tetragonal IrLaCaSr<sub>2</sub> (P4/mmm) | r²SCAN | ⟨q<sub>Bader</sub>⟩(Sr): 1.12 e | ⟨q<sub>Bader</sub>⟩(Ca): -0.57 e | ⟨q<sub>Bader</sub>⟩(La): 0.78 e | ⟨q<sub>Bader</sub>⟩(Ir): -2.46 e
monoclinic Re<sub>3</sub>Rb<sub>2</sub>S<sub>6</sub> (C2/c) | r²SCAN | ⟨q<sub>Bader</sub>⟩(Rb): 0.83 e | ⟨q<sub>Bader</sub>⟩(Re): 1.00 e | ⟨q<sub>Bader</sub>⟩(S): -0.77 e
orthorhombic CrMgCs<sub>2</sub>S<sub>4</sub> (Fddd) | r2SCAN+rVV10 | ⟨q<sub>Bader</sub>⟩(Cs): 0.83 e | ⟨q<sub>Bader</sub>⟩(Mg): 1.66 e | ⟨q<sub>Bader</sub>⟩(Cr): 1.36 e | ⟨q<sub>Bader</sub>⟩(S): -1.17 e
tetragonal U<sub>2</sub>RaNa<sub>2</sub>O<sub>7</sub> (I4/mmm) | r2SCAN+U | ⟨q<sub>Bader</sub>⟩(Na): 0.87 e | ⟨q<sub>Bader</sub>⟩(Ra): 1.63 e | ⟨q<sub>Bader</sub>⟩(U): 2.80 e | ⟨q<sub>Bader</sub>⟩(O): -1.28 e
Ti2Co5SiB2 (P4/mbm) | r²SCAN | ⟨q<sub>Bader</sub>⟩(Ti): 1.48 e | ⟨q<sub>Bader</sub>⟩(Co): -0.41 e | ⟨q<sub>Bader</sub>⟩(Si): 0.21 e | ⟨q<sub>Bader</sub>⟩(B): -0.57 e
tetragonal Cu<sub>2</sub>BiRbF<sub>8</sub> (I422) | r2SCAN+U | ⟨q<sub>Bader</sub>⟩(Rb): 0.91 e | ⟨q<sub>Bader</sub>⟩(Bi): 2.32 e | ⟨q<sub>Bader</sub>⟩(Cu): 1.40 e | ⟨q<sub>Bader</sub>⟩(F): -0.76 e
tetragonal Bi<sub>2</sub>La<sub>3</sub>Ca (P-4m2) | r2SCAN+rVV10 | ⟨q<sub>Bader</sub>⟩(Ca): 1.12 e | ⟨q<sub>Bader</sub>⟩(La): 0.86 e | ⟨q<sub>Bader</sub>⟩(Bi): -1.86 e
tetragonal Pb<sub>2</sub>BaIF<sub>5</sub> (P4/nmm) | r²SCAN | ⟨q<sub>Bader</sub>⟩(Ba): 1.75 e | ⟨q<sub>Bader</sub>⟩(Pb): 1.48 e | ⟨q<sub>Bader</sub>⟩(I): -0.67 e | ⟨q<sub>Bader</sub>⟩(F): -0.81 e
trigonal ordered Mg<sub>0.5</sub>Zn<sub>0.5</sub>RhGa (P-3m1) | r²SCAN | ⟨q<sub>Bader</sub>⟩(Mg): 1.62 e | ⟨q<sub>Bader</sub>⟩(Rh): -1.06 e | ⟨q<sub>Bader</sub>⟩(Zn): 0.23 e | ⟨q<sub>Bader</sub>⟩(Ga): 0.14 e
trigonal VNb<sub>4</sub>Ta (P-3m1) | r²SCAN | ⟨q<sub>Bader</sub>⟩(Ta): -0.20 e | ⟨q<sub>Bader</sub>⟩(Nb): -0.02 e | ⟨q<sub>Bader</sub>⟩(V): 0.30 e
trigonal Rh<sub>12</sub>Zr<sub>2</sub>Si<sub>7</sub> (P-3) | r²SCAN | ⟨q<sub>Bader</sub>⟩(Zr): 1.83 e | ⟨q<sub>Bader</sub>⟩(Rh): -0.82 e | ⟨q<sub>Bader</sub>⟩(Si): 0.89 e
monoclinic UY<sub>2</sub>Cs<sub>3</sub>Se<sub>6</sub> (C2/m) | r2SCAN+rVV10 | ⟨q<sub>Bader</sub>⟩(Cs): 0.77 e | ⟨q<sub>Bader</sub>⟩(Y): 1.97 e | ⟨q<sub>Bader</sub>⟩(U): 1.85 e | ⟨q<sub>Bader</sub>⟩(Se): -1.35 e
rhombohedral Ag<sub>2</sub>YIO<sub>6</sub> (R-3) | r²SCAN | ⟨q<sub>Bader</sub>⟩(Ag): 0.68 e | ⟨q<sub>Bader</sub>⟩(Y): 2.31 e | ⟨q<sub>Bader</sub>⟩(I): 3.69 e | ⟨q<sub>Bader</sub>⟩(O): -1.23 e
monoclinic In<sub>2</sub>Au<sub>2</sub>Rb (C2/m) | r²SCAN | ⟨q<sub>Bader</sub>⟩(Rb): 0.75 e | ⟨q<sub>Bader</sub>⟩(Au): -0.76 e | ⟨q<sub>Bader</sub>⟩(In): 0.39 e
La8FeIn2 (C2/m) | r²SCAN | ⟨q<sub>Bader</sub>⟩(La): 0.66 e | ⟨q<sub>Bader</sub>⟩(Fe): -1.66 e | ⟨q<sub>Bader</sub>⟩(In): -1.79 e
C4H8Cd3N6O10S2 (P21/c) | r2SCAN+rVV10 | ⟨q<sub>Bader</sub>⟩(Cd): 1.38 e | ⟨q<sub>Bader</sub>⟩(C): 1.10 e | ⟨q<sub>Bader</sub>⟩(O): -1.38 e | ⟨q<sub>Bader</sub>⟩(N): -1.00 e | ⟨q<sub>Bader</sub>⟩(H): 0.39 e | ⟨q<sub>Bader</sub>⟩(S): 4.06 e
RuPtCuSi (F-43m) | r²SCAN | ⟨q<sub>Bader</sub>⟩(Ru): -0.31 e | ⟨q<sub>Bader</sub>⟩(Pt): -0.94 e | ⟨q<sub>Bader</sub>⟩(Cu): 0.31 e | ⟨q<sub>Bader</sub>⟩(Si): 0.94 e
tetragonal Ga<sub>3</sub>PtSc<sub>4</sub> (P4/mmm) | r²SCAN | ⟨q<sub>Bader</sub>⟩(Sc): 1.47 e | ⟨q<sub>Bader</sub>⟩(Pt): -1.91 e | ⟨q<sub>Bader</sub>⟩(Ga): -1.32 e
monoclinic Ca<sub>2</sub>SO<sub>6</sub>H<sub>2</sub> (C2/c) | r²SCAN | ⟨q<sub>Bader</sub>⟩(Ca): 1.65 e | ⟨q<sub>Bader</sub>⟩(H): 0.58 e | ⟨q<sub>Bader</sub>⟩(S): 4.09 e | ⟨q<sub>Bader</sub>⟩(O): -1.43 e
cubic SnIrCoMg (F-43m) | r²SCAN | ⟨q<sub>Bader</sub>⟩(Mg): 1.62 e | ⟨q<sub>Bader</sub>⟩(Co): -0.22 e | ⟨q<sub>Bader</sub>⟩(Ir): -1.86 e | ⟨q<sub>Bader</sub>⟩(Sn): 0.46 e
hexagonal InAu<sub>2</sub>Y (P6<sub>3</sub>/mmc) | r²SCAN | ⟨q<sub>Bader</sub>⟩(Y): 1.82 e | ⟨q<sub>Bader</sub>⟩(Au): -1.11 e | ⟨q<sub>Bader</sub>⟩(In): 0.39 e
hexagonal Al<sub>6</sub>Cu<sub>4</sub>Ca (P-6m2) | r²SCAN | ⟨q<sub>Bader</sub>⟩(Ca): 1.36 e | ⟨q<sub>Bader</sub>⟩(Cu): -2.22 e | ⟨q<sub>Bader</sub>⟩(Al): 1.25 e
Rb2Pb4O7 (P-1) | r²SCAN | ⟨q<sub>Bader</sub>⟩(Rb): 0.85 e | ⟨q<sub>Bader</sub>⟩(Pb): 1.64 e | ⟨q<sub>Bader</sub>⟩(O): -1.18 e
ScRuAs (Ima2) | r²SCAN | ⟨q<sub>Bader</sub>⟩(Sc): 1.60 e | ⟨q<sub>Bader</sub>⟩(Ru): -0.58 e | ⟨q<sub>Bader</sub>⟩(As): -1.01 e